DFT results

AgHg2InS4 [I-42m], (101) surface, ending in half a plane of Ag over S
functional: r²SCAN+rVV10
outer atoms move out from slab middle (Ag): -1.04 Å

Sn3GeSe4 [Cm, No. 8], at a pressure of 1.5 GPa
functional: DFT-PBEsol
longest distance from Se to its first shell of neighbours: 3.020 Å
change in volume: -6.995 %

Fe3ZnCa4Si8O24 [P2, No. 3]
functional: r²SCAN+U
electron mass (at 15° from [10−1]): 0.51 m_e
electron mass (along b): 0.53 m_e
electron mass (at 19° from [101]): 0.54 m_e

LuTlFr2F6 [Fm-3m, No. 225]
functional: DFT-r2SCAN
field gradient Vzz (Fr): 0.00 ×10²¹ V/m²
field gradient Vzz (Tl): 0.00 ×10²¹ V/m²
field gradient Vzz (Lu): 0.00 ×10²¹ V/m²
field gradient Vzz (F): 1.61 ×10²¹ V/m²
field gradient's asymmetry (F): 0.00

Ga2Mo2C [P63/mmc, No. 194], absolute temperature 600 K
functional: DFT-r2SCAN
cubic forces at classical thermal displacements percent of harmonic: 22
four phonon percent of heat carrying phonons scattering: 16
tunnelling percent of conductivity: 4

ZnSc3C4 [Immm, No. 71]
functional: DFT-r2SCAN
plasma frequency: 2.90 eV
rms Fermi velocity: 4.05 ×10⁵ m/s
resistivity times mean free path: 26.2 ×10⁻¹⁶ Ω m²
lowest plasma frequency: 2.66 eV
highest plasma frequency: 3.25 eV
resistivity times mean free path along best axis: 23.4 ×10⁻¹⁶ Ω m²

K2SiO2(NH2)2 [P21/c]
functional: DFT-r2SCAN
bulk over shear modulus: 1.61
longitudinal sound speed: 4.97 km/s
transverse sound speed: 2.90 km/s
mean sound speed: 3.22 km/s
Debye temperature: 426 K
minimum lattice thermal conductivity: 1.2 W/(m K)

Ni5As [C2/m, No. 12]
functional: DFT (LDA)
density of states within about 0.4 eV of the Fermi level: 1.318 states/eV per atom

AgPd3Te [P21/m, No. 11]
functional: DFT-r2SCAN
electrons per atom (filled shells, Pd 4d): 9.4
band centre from the Fermi level (filled shells, Pd 4d): -2.65 eV
electrons per atom (filled shells, Ag 4d): 9.9
band centre from the Fermi level (filled shells, Ag 4d): -4.49 eV
electrons per atom (filled shells, Te 5s): 1.8
band centre from the Fermi level (filled shells, Te 5s): -12.49 eV

La2Si3O9 [P63/m, No. 176]
functional: DFT-HSE06
computed band gap: 6.1 eV

ZrAg3Y3Se8 [R-3m, No. 166]
functional: r²SCAN+rVV10
formation energy: -1.4 eV per atom

CdSn2As2 [R-3m]
functional: r²SCAN+rVV10
formation energy: -0.1 eV per atom

Mo2LiSbO8 [C2/c, No. 15]
functional: DFT-r2SCAN
nearest neighbours (Mo–O): 1.73 Å
nearest neighbours (Sb–O): 2.02 Å
nearest neighbours (Li–O): 2.07 Å

GaCaCsS3 [Cmcm, No. 63]
functional: r²SCAN+rVV10
mean Bader charge (Cs): 0.83 e
mean Bader charge (Ca): 1.51 e
mean Bader charge (Ga): 1.22 e
mean Bader charge (S): -1.19 e

Ti2CsCl7 [P2/c, No. 13]
functional: r²SCAN+U+rVV10
hole mass (along c): 22 m_e

IrLa2SrO6 (10-1) [P21/c, No. 14], top layer O, then O and O, from the bulk band edges
functional: DFT-HSE06
surface electron affinity: 2.6 eV